According to Stillinger-Weber (force field), CdHgZn3Te5 in R3m has a unit-cell volume (hexagonal axes) of 912.9 Å³ and a number of formula units Z of 3.
According to r²SCAN, As3 Ni3 Zr2 in Pnma, #62 has a unit-cell volume of 491.5 Å³ and a number of atoms in the cell of 32.
According to LDA, Ca1 Cl6 Mg1 Tl2 in R3̄, #148 has a unit-cell volume (hexagonal axes) of 748.9 Å³, a number of atoms in the cell of 30 and a volume per atom of 24.96 Å³.
At the GGA-PBE level, Cs4SiTe4 in I-42m shows a unit-cell volume of 1250 Å³, a number of atoms in the cell of 18 and a volume per atom of 69.42 Å³.
According to PET-MAD-S 1.6+D3(BJ) (machine-learned potential), Al1 N6 Sc5 in C2/m, #12 has a unit-cell volume of 255.8 Å³ and a number of formula units Z of 2.
At the r²SCAN level, LiSrAgC4 in P1 shows a unit-cell volume (7 atoms) of 113.6 Å³ and a volume per atom of 16.23 Å³.
According to r²SCAN, calcium pyroarsenate in P1̄, #2 has a unit-cell volume of 286.0 Å³ and a number of atoms in the cell of 22.
According to r²SCAN+U, Cr1 F3 Fe2 O3 in P1̄, #2 has a unit-cell volume of 414.4 Å³ and a number of atoms in the cell of 36.
At the GGA-PBEsol level, 2H-CuAlO2 in P63/mmc shows a unit-cell volume (Z = 2) of 79.42 Å³ and a volume per atom of 9.927 Å³.
According to r²SCANh, Li31 Mg8 Mn7 N28 in P1, #1 has a unit-cell volume (74 atoms) of 732.6 Å³.
At the r²SCAN+SOC level, Nb5 W3 in P4/mmm, #123 shows a unit-cell volume (8 atoms) of 136.9 Å³ and a volume per atom of 17.11 Å³.
According to GGA-PBEsol, Ge1 In1 O7 Si1 Y1 in P1, #1 has a unit-cell volume (Z = 1) of 142.1 Å³.
At the MS1 level, Ag3 As2 Na3 in R3̄m, #166 shows a unit-cell volume (hexagonal axes) of 556.0 Å³ and a number of formula units Z of 3.
At the PET-MAD-S 1.6 (machine-learned potential) level, Al1 As1 Hf4 N2 in P6̄m2, #187 shows a unit-cell volume of 124.0 Å³, a number of formula units Z of 1 and a volume per atom of 15.50 Å³.
At the GFN1-xTB (tight binding) level, GeSi4 in R3m shows a unit-cell volume (hexagonal axes) of 672.1 Å³, a number of formula units Z of 6 and a volume per atom of 22.40 Å³.
At the GGA-PBEsol level, Li1 P15 Tb16 in Im3̄m, #229 shows a unit-cell volume of 1434 Å³, a number of formula units Z of 2 and a volume per atom of 22.40 Å³.
According to HSE, Fe1 Mn5 in P6̄2m, #189 has a unit-cell volume of 60.04 Å³ and a number of formula units Z of 1.
According to SOGGA, Al3 P2 Sb1 in I4̄m2, #119 has a unit-cell volume of 275.3 Å³ and a number of formula units Z of 2.
At the r²SCAN+rVV10 level, CaAgZnCl5 in C2/c shows a unit-cell volume (Z = 4) of 822.4 Å³.
At the HSE level, In1 Mg1 Sc1 Si1 in Pmmm, #47 shows a unit-cell volume of 78.14 Å³ and a number of formula units Z of 1.
At the GGA-PBE level, Au2Ag7In3 in Amm2 shows a unit-cell volume (Z = 2) of 472.0 Å³ and a volume per atom of 19.67 Å³.
At the r²SCAN+rVV10 level, Nb1 S5 Y2 in P1, #1 shows a unit-cell volume of 1426 Å³ and a number of formula units Z of 9.
According to r²SCAN, SrFe2S4 in I422 has a unit-cell volume of 320.5 Å³ and a number of atoms in the cell of 14.
At the MACE-MPA-0 (machine-learned potential) level, chalcopyrite LISe shows a unit-cell volume (16 atoms) of 430.9 Å³ and a volume per atom of 26.93 Å³.
According to PET-MAD-S 1.6 (machine-learned potential), BaCa3SbTe2Cl in Immm has a unit-cell volume of 554.0 Å³, a number of formula units Z of 2 and a volume per atom of 34.63 Å³.
At the r²SCAN+D3(BJ) level, C1 I1 N1 in P4/nmm, #129 shows a unit-cell volume (Z = 2) of 163.1 Å³.
At the r²SCAN level, Ag1 In1 S4 Zn2 in I4̄2m, #121 shows a unit-cell volume of 350.9 Å³ and a number of formula units Z of 2.
According to MS-B86bl, Mo1 Ti7 in P4/mmm, #123 has a unit-cell volume (Z = 1) of 135.2 Å³.
According to PET-OMat-S (machine-learned potential), Hf3Au5 in P4/mmm has a unit-cell volume (Z = 1) of 151.8 Å³.
According to rev-vdW-DF2, Ba1 Ga1 Si1 in P6̄m2, #187 has a unit-cell volume of 79.47 Å³ and a number of atoms in the cell of 3.
According to GFN1-xTB (tight binding), C1 Ge3 in R3̄m, #166 has a unit-cell volume (hexagonal axes, 24 atoms) of 446.0 Å³.
According to r²SCAN, Ca3 F4 S8 Sb4 Sr1 in P1, #1 has a unit-cell volume of 443.6 Å³ and a number of atoms in the cell of 20.